Calculated properties

DFT-r2SCAN predicts that PbCd2SnSe4 [C2] has an energy relative to the Pmmm order of -25.56 meV/atom.